Calculated properties

- Ga2SiSe (I-42d): r²SCAN n(Ga 4s) per atom summed over filled states 1.1, occupied Ga 4s band center relative to the valence band maximum -6.47 eV, n(Ga 4p) per atom summed over filled states 1.8, n(Si 3p) per atom summed over filled states 3.0, occupied Si 3p band center relative to the valence band maximum -2.45 eV, n(Se 4p) per atom summed over filled states 4.4
- Fe3TiSb2(PO4)6 (P1): r2SCAN+U n(Sb 5p) per atom summed over filled states 1.3, occupied Sb 5p band center relative to the valence band maximum -6.31 eV, n(P 3p) per atom summed over filled states 1.0, occupied P 3p band center relative to the valence band maximum -7.19 eV, n(O 2p) per atom summed over filled states 5.0, occupied O 2p band center relative to the valence band maximum -5.09 eV
- monoclinic C7H7MgNO6 (#15): r2SCAN+rVV10 n(O 2p) per atom summed over filled states 4.9, occupied O 2p band center relative to the valence band maximum -2.66 eV
- orthorhombic Ba8AgAu2N (#65): r²SCAN n(N 2p) per atom summed over filled states 4.8, occupied N 2p band centre relative to EF -1.96 eV
- trigonal Au4In3Sn3 (#156): r²SCAN n(Au 5d) per atom summed over filled states 9.6, occupied Au 5d band centre relative to EF -5.27 eV, n(In 5s) per atom summed over filled states 1.3, occupied In 5s band centre relative to EF -5.55 eV, n(In 5p) per atom summed over filled states 2.0, occupied In 5p band centre relative to EF -3.87 eV
- rhombohedral K4RhIr3S8 (#166): r²SCAN n(K 3p) per atom summed over filled states 6.0, occupied K 3p band center relative to the valence band maximum -14.49 eV, n(Rh 4d) per atom summed over filled states 7.9, occupied Rh 4d band center relative to the valence band maximum -2.52 eV, n(Ir 5d) per atom summed over filled states 7.6, occupied Ir 5d band center relative to the valence band maximum -2.59 eV
- monoclinic RbBaTaSe4 (#11): r2SCAN+rVV10 n(Rb 4p) per atom summed over filled states 6.0, occupied Rb 4p band center relative to the valence band maximum -10.20 eV, n(Ba 5p) per atom summed over filled states 6.0, occupied Ba 5p band center relative to the valence band maximum -12.32 eV, n(Ta 5d) per atom summed over filled states 3.7, n(Se 4p) per atom summed over filled states 4.8
- monoclinic RuAgSb6 (#12): r2SCAN+rVV10 n(Ru 4d) per atom summed over filled states 7.6, occupied Ru 4d band centre relative to EF -2.48 eV, n(Ag 4d) per atom summed over filled states 9.7, occupied Ag 4d band centre relative to EF -5.77 eV, n(Sb 5s) per atom summed over filled states 1.7, occupied Sb 5s band centre relative to EF -9.53 eV
- orthorhombic FeIrPt2 (#65): r²SCAN n(Fe 3d) per atom summed over filled states 6.4, occupied Fe 3d band centre relative to EF -3.69 eV, n(Ir 5d) per atom summed over filled states 8.0, occupied Ir 5d band centre relative to EF -3.39 eV, n(Pt 5d) per atom summed over filled states 8.9, occupied Pt 5d band centre relative to EF -4.05 eV
- rhombohedral BiInO3 (#148): r²SCAN n(Bi 6s) per atom summed over filled states 1.8, occupied Bi 6s band center relative to the valence band maximum -8.41 eV, n(Bi 6p) per atom summed over filled states 1.3, occupied Bi 6p band center relative to the valence band maximum -3.81 eV, n(In 5s) per atom summed over filled states 0.6, occupied In 5s band center relative to the valence band maximum -5.21 eV
- triclinic Gd3AlCrS7 (#1): r²SCAN n(Gd 5d) per atom summed over filled states 1.8, n(Gd 4f) per atom summed over filled states 7.1, occupied Gd 4f band center relative to the valence band maximum -6.10 eV, n(Al 3p) per atom summed over filled states 1.6, n(Cr 3d) per atom summed over filled states 4.8, occupied Cr 3d band center relative to the valence band maximum -2.54 eV
- monoclinic NaTiVO5 (#15): r²SCAN n(Ti 3d) per atom summed over filled states 1.9, occupied Ti 3d band center relative to the valence band maximum -2.93 eV, n(V 3d) per atom summed over filled states 2.9, occupied V 3d band center relative to the valence band maximum -3.44 eV, n(O 2p) per atom summed over filled states 4.8, occupied O 2p band center relative to the valence band maximum -2.19 eV
- hexagonal Cr2Co3Ir3 (#187): r²SCAN n(Cr 3d) per atom summed over filled states 5.0, occupied Cr 3d band centre relative to EF -2.62 eV, n(Co 3d) per atom summed over filled states 7.7, occupied Co 3d band centre relative to EF -2.83 eV, n(Ir 5d) per atom summed over filled states 7.9, occupied Ir 5d band centre relative to EF -3.87 eV
- cubic La3Bi (#221): r2SCAN+rVV10 n(La 5d) per atom summed over filled states 2.3, occupied La 5d band centre relative to EF -1.28 eV, n(La 4f) per atom summed over filled states 0.1, occupied La 4f band centre relative to EF -0.97 eV, n(Bi 6s) per atom summed over filled states 1.6, occupied Bi 6s band centre relative to EF -11.03 eV
- trigonal CsScGeCl6 (#149): r2SCAN+rVV10 n(Cs 5p) per atom summed over filled states 6.0, occupied Cs 5p band center relative to the valence band maximum -6.89 eV, n(Sc 3d) per atom summed over filled states 1.5, n(Ge 4s) per atom summed over filled states 2.0, occupied Ge 4s band center relative to the valence band maximum -5.30 eV, n(Ge 4p) per atom summed over filled states 1.5
- monoclinic Mn2SnS6 (#12): r2SCAN+rVV10 n(Mn 3d) per atom summed over filled states 5.2, occupied Mn 3d band center relative to the valence band maximum -3.55 eV, n(Sn 5s) per atom summed over filled states 1.2, occupied Sn 5s band center relative to the valence band maximum -8.42 eV, n(Sn 5p) per atom summed over filled states 2.0, n(S 3p) per atom summed over filled states 4.6